First-principles data

orthorhombic NbI2Br2 in Immm, No. 71
functional: Boltzmann equation in r²SCAN+rVV10
r2SCAN BTE coherent share of κ_lat at 300 K: 5.56 %
max-to-min anisotropy ratio of the phonon thermal conductivity at 300 K from r²SCAN BTE calculations: 5.43
lowest principal lattice thermal conductivity at 300 K from the phonon Boltzmann equation with r2SCAN force constants: 0.48 W/m·K
mean phonon Γ/ω at 300 K (r2SCAN BTE): 2.15 %
lattice thermal conductivity (κ_xx + κ_yy + κ_zz)/3 at 300 K (r2SCAN, BTE): 1.25 W/m·K

triclinic AgZn3InS5 (silver zinc indium sulfide) in P1, No. 1
functional: Boltzmann equation in r²SCAN
r2SCAN BTE coherent share of κ_lat at 300 K: 3.99 %
max-to-min anisotropy ratio of the phonon thermal conductivity at 300 K from r²SCAN BTE calculations: 1.20
lowest principal lattice thermal conductivity at 300 K from the phonon Boltzmann equation with r2SCAN force constants: 3.54 W/m·K
mean phonon Γ/ω at 300 K (r2SCAN BTE): 1.80 %
lattice thermal conductivity (κ_xx + κ_yy + κ_zz)/3 at 300 K in r2SCAN: 3.82 W/m·K

monoclinic Cu2MgSiTeS3 in Cm, No. 8
functional: Boltzmann equation in r²SCAN
r2SCAN BTE coherent share of κ_lat at 300 K: 3.08 %
max-to-min anisotropy ratio of the phonon thermal conductivity at 300 K from r²SCAN BTE calculations: 1.20
lowest principal lattice thermal conductivity at 300 K from the phonon Boltzmann equation with r2SCAN force constants: 4.00 W/m·K
mean phonon Γ/ω at 300 K (r2SCAN BTE): 3.21 %
lattice thermal conductivity (κ_xx + κ_yy + κ_zz)/3 at 300 K in r2SCAN: 4.53 W/m·K

double perovskite barium magnesium tungstate in Fm-3m, No. 225
functional: Boltzmann equation in r²SCAN
r2SCAN BTE coherent share of κ_lat at 300 K: 4.00 %
max-to-min anisotropy ratio of the phonon thermal conductivity at 300 K from r²SCAN BTE calculations: 1.00
lowest principal lattice thermal conductivity at 300 K from the phonon Boltzmann equation with r2SCAN force constants: 7.58 W/m·K
mean phonon Γ/ω at 300 K (r2SCAN BTE): 1.60 %
lattice thermal conductivity (κ_xx + κ_yy + κ_zz)/3 at 300 K in r2SCAN: 7.58 W/m·K

beta-Sr2SiO4 in P21/c
functional: Boltzmann equation in r²SCAN
r2SCAN BTE coherent share of κ_lat at 300 K: 24.00 %
max-to-min anisotropy ratio of the phonon thermal conductivity at 300 K from r²SCAN BTE calculations: 1.54
lowest principal lattice thermal conductivity at 300 K from the phonon Boltzmann equation with r2SCAN force constants: 1.48 W/m·K
mean phonon Γ/ω (r2SCAN, 300 K): 3.2 %
lattice thermal conductivity (κ_xx + κ_yy + κ_zz)/3 at 300 K (r2SCAN, BTE): 1.81 W/m·K

monoclinic La2O(CN2)2 in C2/c, No. 15
functional: Boltzmann equation in r²SCAN
r2SCAN BTE coherent share of κ_lat at 300 K: 8.16 %
max-to-min anisotropy ratio of the phonon thermal conductivity at 300 K from r²SCAN BTE calculations: 1.11
lowest principal lattice thermal conductivity at 300 K from the phonon Boltzmann equation with r2SCAN force constants: 3.37 W/m·K
mean phonon Γ/ω at 300 K (r2SCAN BTE): 2.54 %
lattice thermal conductivity (κ_xx + κ_yy + κ_zz)/3 at 300 K in r2SCAN: 3.53 W/m·K

tetragonal Zn4TeSe2S in I-42m, No. 121
functional: Boltzmann equation in r²SCAN
r2SCAN BTE coherent share of κ_lat at 300 K: 0.98 %
max-to-min anisotropy ratio of the phonon thermal conductivity at 300 K from r²SCAN BTE calculations: 1.03
lowest principal lattice thermal conductivity at 300 K from the phonon Boltzmann equation with r2SCAN force constants: 12.46 W/m·K
mean phonon Γ/ω at 300 K (r2SCAN BTE): 1.19 %
lattice thermal conductivity (κ_xx + κ_yy + κ_zz)/3 at 300 K in r2SCAN: 12.6 W/m·K

tetragonal ThOS (thorium oxide sulfide) in P4/nmm, No. 129
functional: Boltzmann equation in r²SCAN
r2SCAN BTE coherent share of κ_lat at 300 K: 1.24 %
max-to-min anisotropy ratio of the phonon thermal conductivity at 300 K from r²SCAN BTE calculations: 1.72
lowest principal lattice thermal conductivity at 300 K from the phonon Boltzmann equation with r2SCAN force constants: 6.84 W/m·K
mean phonon Γ/ω (r2SCAN, 300 K): 1.4 %
lattice thermal conductivity (κ_xx + κ_yy + κ_zz)/3 at 300 K in r2SCAN: 10.14 W/m·K

rhombohedral AlSiS in R-3m, No. 166
functional: Boltzmann equation in r²SCAN+rVV10
r2SCAN BTE coherent share of κ_lat at 300 K: 0.30 %
max-to-min anisotropy ratio of the phonon thermal conductivity at 300 K from r²SCAN BTE calculations: 12.68
lowest principal lattice thermal conductivity at 300 K from the phonon Boltzmann equation with r2SCAN force constants: 3.30 W/m·K
mean phonon Γ/ω at 300 K (r2SCAN BTE): 0.52 %
lattice thermal conductivity (κ_xx + κ_yy + κ_zz)/3 at 300 K (r2SCAN, BTE): 29.01 W/m·K

Ag2Al2TeS3 in C2
functional: Boltzmann equation in r²SCAN
r2SCAN BTE coherent share of κ_lat at 300 K: 17.70 %
max-to-min anisotropy ratio of the phonon thermal conductivity at 300 K from r²SCAN BTE calculations: 1.19
lowest principal lattice thermal conductivity at 300 K from the phonon Boltzmann equation with r2SCAN force constants: 0.72 W/m·K
mean phonon Γ/ω (r2SCAN, 300 K): 4.7 %
lattice thermal conductivity (κ_xx + κ_yy + κ_zz)/3 at 300 K in r2SCAN: 0.775 W/m·K

orthorhombic HgCd2ZnSb4 (mercury cadmium zinc antimonide) in I212121, No. 24
functional: Boltzmann equation in r²SCAN
r2SCAN BTE coherent share of κ_lat at 300 K: 5.71 %
max-to-min anisotropy ratio of the phonon thermal conductivity at 300 K from r²SCAN BTE calculations: 1.29
lowest principal lattice thermal conductivity at 300 K from the phonon Boltzmann equation with r2SCAN force constants: 1.15 W/m·K
mean phonon Γ/ω at 300 K (r2SCAN BTE): 1.73 %
lattice thermal conductivity (κ_xx + κ_yy + κ_zz)/3 at 300 K (r2SCAN, BTE): 1.32 W/m·K

orthorhombic MgSn2O5 (magnesium tin oxide) in Cmcm, No. 63
functional: Boltzmann equation in r²SCAN
r2SCAN BTE coherent share of κ_lat at 300 K: 3.13 %
max-to-min anisotropy ratio of the phonon thermal conductivity at 300 K from r²SCAN BTE calculations: 1.19
lowest principal lattice thermal conductivity at 300 K from the phonon Boltzmann equation with r2SCAN force constants: 10.00 W/m·K
mean phonon Γ/ω at 300 K (r2SCAN BTE): 2.24 %
lattice thermal conductivity (κ_xx + κ_yy + κ_zz)/3 at 300 K (r2SCAN, BTE): 11.15 W/m·K
r2SCAN orientationally averaged lattice thermal conductivity κ_lat for 20 nm grains at 300 K: 3.38 W/m·K